First-principles data

Ti5NbBi2 (I4/mmm, #139) was studied in r²SCAN, where its bismuth 6p occupation number per atom equals 3.7 and its band center ε_6p − EF of occupied Bi states equals -3.73 eV. Within r2SCAN with spin–orbit coupling, RuGa2 (Fddd, #70) (remark: The undoped crystal's own electrons and holes change the coefficient by 10 μV/K or more up to 10¹⁹ per cm³ at 600 K and up to 10¹⁹ at 900 K, and the second set's often at heavier doping and lower temperature too. Those values hang on the gap, and on giving electrons and holes the same relaxation time. HSE06 gives these bands a gap of 0.59 eV) is found to have an undoped conductivity σ divided by scattering time τ at 300 K of 0.018 ×10¹⁸ per Ω m s, an undoped conductivity σ divided by scattering time τ at 600 K of 0.60 ×10¹⁸ per Ω m s and an undoped conductivity σ divided by scattering time τ at 900 K of 2.4 ×10¹⁸ per Ω m s. Within r2SCAN+rVV10, C8H12N2O3 (P2_1, #4) is found to have a formation energy per atom of -0.4 eV atom⁻¹. Ba2Te3 (P-1, #2) (at 300 K) was studied in r2SCAN+rVV10, where its phonon frequency below which 50% of the heat is carried equals 27 cm-1 and its phonon frequency below which 90% of the heat is carried equals 77 cm-1. Y2IrAu3Al4 (P-4m2, #115) was studied in r²SCAN, where its ε″ (interband, 0.5 eV) equals 76, its ε″ (interband, 0.75 eV) equals 50, its ε″ (interband, 1 eV) equals 34, its ε″ (interband, 1.25 eV) equals 23, its ε″ (interband, 1.5 eV) equals 17 and its ε″ (interband, 2 eV) equals 12. The (110) surface of K2PdF4 (C2/m) (15.0 Å film) was studied in PBEsol, where its surface energy γ equals 0.3 J/m2. Within HSE06, Sr3CaPu2N6 (C2/m, #12) is found to have a calculated Eg (direct) of 1.56 eV. Within r2SCAN+U, YCoO3 (Pnma) (at 600 K) is found to have a wavenumber below which modes carry 50% of the heat in a polycrystal with 100 nm grains of 99 cm-1 and a wavenumber below which modes carry 90% of the heat in a polycrystal with 100 nm grains of 315 cm-1.